DFT results

With DFT-PBEsol, we obtain for the (010) face of PtNiSi2 (Pmn2_1, no. 31) (16.2 Å thick film) a density of states at the Fermi energy of 0.437 states/eV per atom. With DFT-PBE, we obtain for ZrNbC2 (R-3m, no. 166) (+0.75% [0001] uniaxial strain) a density of states at the Fermi energy of 0.339 states/eV per atom, an average band velocity magnitude at E_F of 6.657 10⁵ m/s, a ΔE vs. the undeformed cell of 0.814 meV atom⁻¹ and a stress along the uniaxial loading direction (positive for tension) of 3.126 GPa.